At the HSE06 hybrid DFT level, EuAmZrVO6 (Cm) shows a sizes of the largest moments within atomic spheres (Eu) of 6.70 μB, a sizes of the largest moments within atomic spheres (Am) of 5.56 μB and a sizes of the largest moments within atomic spheres (V) of 1.52 μB. At the HSE06 hybrid DFT level, Cu₂Fe₃O₂₄P₆V (P1, triclinic) shows a sizes of the largest moments within atomic spheres (Fe) of 4.04 μB and a sizes of the largest moments within atomic spheres (Cu) of 0.81 μB.